Simulation summary

We ran r2SCAN on rhombohedral Bi2Ti3Sb2O12 (R3, rhombohedral) and found that its unit cell volume (hexagonal axes) is 747.3 Å³ and its number of formula units Z is 3.
When Pb4HgS3Se2 (I4mm) is calculated with r2SCAN, the unit cell volume (Z = 2) is 535.1 Å³ and the volume per atom is 26.75 Å³.
When monoclinic ordered YAs0.25P0.5Sb0.25 (P2/m, monoclinic) is calculated with PBEsol, the unit cell volume (8 atoms) is 191.9 Å³.
When monoclinic LiCuFeNbO5 (C2, monoclinic) is calculated with r2SCAN, the unit cell volume (72 atoms) is 840.2 Å³.